We ran SOGGA on La<sub>4</sub>GePTe<sub>2</sub> (space group Cmmm, orthorhombic) (remark: doubtful: it includes the strain energy of another functional's geometry) and found that its total energy with respect to the P2/m-ordered phase is 83.89 meV atom⁻¹.
When CdSrBa<sub>2</sub>Te<sub>4</sub> (space group Imma, orthorhombic) (Imma-type order, 46% pairs of dissimilar atoms) is calculated with PBEsol, the total energy with respect to the P2/m-ordered phase is 0.137 meV atom⁻¹.
We ran PET-OMAD-S (machine-learned potential) on Pb<sub>4</sub>SSe<sub>2</sub>Te (space group Cmmm, orthorhombic) and found that its total energy with respect to the P2/m-ordered phase is -13.55 meV atom⁻¹.